Calculated properties

SiO2(001) (I-42d) grown on tetragonal Y2Ge2O7(001) was studied in r2SCAN+rVV10, where its minimum atom–atom distance between film and substrate equals 1.59 Å.
Fm-3m HfN(100) on P42/mnm MgF2(100) was studied in r2SCAN+rVV10, where its minimum atom–atom distance between film and substrate equals 2.12 Å and its interface dipole potential equals -1.42 eV.
Within r2SCAN+rVV10, cubic SiC2N4(100) grown on tetragonal Ba2ZrO4(001) is found to have a minimum atom–atom distance between film and substrate of 1.58 Å.
Within r2SCAN+rVV10, tetragonal Nb5Si3(110) grown on cubic CsPbCl3(110) is found to have a minimum atom–atom distance between film and substrate of 2.36 Å and an interface dipole potential of -1.32 eV.